Au6 Rb4 S5 (P-62c, hexagonal) by r2SCAN+rVV10 -> shear elastic modulus 8.6 GPa, modulus of elasticity 22.9 GPa, Poisson coefficient 0.33, ρ 6.70 g/cm^3, bulk modulus under hydrostatic loading 22.8 GPa, elastic anisotropy index Aᵁ 0.04
Hf1 In1 Pd1 Pt1 (F-43m, cubic) by DFT (r2SCAN) -> shear elastic modulus 36.5 GPa, modulus of elasticity 102 GPa, Poisson coefficient 0.40, ρ 14 g/cm^3, bulk modulus under hydrostatic loading 174 GPa, elastic anisotropy index Aᵁ 4.2
Ca4 P2 Te1 (Fd-3m, cubic) by r2SCAN+rVV10 -> shear elastic modulus 9.0 GPa, modulus of elasticity 25.1 GPa, Poisson coefficient 0.39, ρ 2.51 g/cm^3, bulk modulus under hydrostatic loading 38.9 GPa, elastic anisotropy index Aᵁ 2.5
PbSc4Se3 (I4/mmm) by DFT (r2SCAN) -> shear elastic modulus 47 GPa, modulus of elasticity 119 GPa
Br2 C1 Ca1 Eu1 N2 (Cm, monoclinic) by DFT (r2SCAN) -> shear elastic modulus 19.0 GPa, modulus of elasticity 49.8 GPa, Poisson coefficient 0.31, ρ 4.37 g/cm^3, bulk modulus under hydrostatic loading 40.2 GPa, elastic anisotropy index Aᵁ 1.3
Ba4 Bi2 O1 (I4mm, tetragonal) by r2SCAN+rVV10 -> shear elastic modulus 20 GPa, modulus of elasticity 50 GPa
C1 N4 Zr5 (I4/m, tetragonal) by DFT (r2SCAN) -> shear elastic modulus 165 GPa, modulus of elasticity 408 GPa, Poisson coefficient 0.23, ρ 7.10 g/cm^3, bulk modulus under hydrostatic loading 256 GPa, elastic anisotropy index Aᵁ 0.16
Co1 Ga1 La2 (P21/m, monoclinic) by DFT (r2SCAN) -> shear elastic modulus 10.1 GPa, modulus of elasticity 28.1 GPa, Poisson coefficient 0.39, ρ 6.64 g/cm^3, bulk modulus under hydrostatic loading 42.5 GPa, elastic anisotropy index Aᵁ 7.4
Au1 Mg3 Zn2 (Cmmm, orthorhombic) by DFT (r2SCAN) -> shear elastic modulus 25.9 GPa, modulus of elasticity 68.8 GPa, Poisson coefficient 0.33, ρ 6.38 g/cm^3, bulk modulus under hydrostatic loading 67.2 GPa, elastic anisotropy index Aᵁ 8.1
Cu3 O5 Sn1 (P212121, orthorhombic) by r2SCAN+U -> shear elastic modulus 45 GPa, modulus of elasticity 122 GPa
Ca1 Cu1 Sn1 (Imm2, orthorhombic) by DFT (r2SCAN) -> shear elastic modulus 37.9 GPa, modulus of elasticity 94.0 GPa, Poisson coefficient 0.24, ρ 5.56 g/cm^3, bulk modulus under hydrostatic loading 59.8 GPa, elastic anisotropy index Aᵁ 0.17
Pb1 Pd1 Ti1 (F-43m, cubic) by DFT (r2SCAN) -> shear elastic modulus 41 GPa, modulus of elasticity 110 GPa
Al1 Ni15 Zn4 (P4/mmm, tetragonal) by DFT (r2SCAN) -> shear elastic modulus 82 GPa, modulus of elasticity 216 GPa
C20H22B2N2O14 (P-1, triclinic) by r2SCAN+rVV10 -> shear elastic modulus 9.9 GPa, modulus of elasticity 25.9 GPa, Poisson coefficient 0.31, ρ 1.70 g/cm^3, bulk modulus under hydrostatic loading 16.8 GPa, elastic anisotropy index Aᵁ 11
Ga3 Ho1 Ru1 (Pm-3m, cubic) by DFT (r2SCAN) -> shear elastic modulus 66.4 GPa, modulus of elasticity 169 GPa, Poisson coefficient 0.27, ρ 9.21 g/cm^3, bulk modulus under hydrostatic loading 124 GPa, elastic anisotropy index Aᵁ 0.51
BaSrH4 (P4/mmm) by DFT (r2SCAN) -> shear elastic modulus 22 GPa, modulus of elasticity 53 GPa
SnSi9 (C2/m) by DFT (r2SCAN) -> shear elastic modulus 62 GPa, modulus of elasticity 150 GPa
Ru2 Si1 Ta1 (I4/mmm, tetragonal) by DFT (r2SCAN) -> shear elastic modulus 92.8 GPa, modulus of elasticity 250 GPa, Poisson coefficient 0.35, ρ 12 g/cm^3, bulk modulus under hydrostatic loading 275 GPa, elastic anisotropy index Aᵁ 1.6
La2Mg4IrAu (Amm2) by DFT (r2SCAN) -> shear elastic modulus 22.9 GPa, modulus of elasticity 61.0 GPa, Poisson coefficient 0.33, ρ 6.67 g/cm^3, bulk modulus under hydrostatic loading 60.5 GPa, elastic anisotropy index Aᵁ 2.7
Ge3 Ni4 Si1 (Pm, monoclinic) by DFT (r2SCAN) -> shear elastic modulus 74.4 GPa, modulus of elasticity 193 GPa, Poisson coefficient 0.29, ρ 7.71 g/cm^3, bulk modulus under hydrostatic loading 155 GPa, elastic anisotropy index Aᵁ 1.5
CoNi2 (P63/mmc) by DFT (r2SCAN) -> shear elastic modulus 101 GPa, modulus of elasticity 263 GPa
Hg1 N2 W1 (P63/mmc, hexagonal) by DFT (r2SCAN) -> shear elastic modulus 90 GPa, modulus of elasticity 235 GPa
CaHgSn2As4 (I-4) by r2SCAN+rVV10 -> shear elastic modulus 9 GPa, modulus of elasticity 26 GPa
Ga3 Zn1 (Pm-3m, cubic) by DFT (r2SCAN) -> shear elastic modulus 8 GPa, modulus of elasticity 24 GPa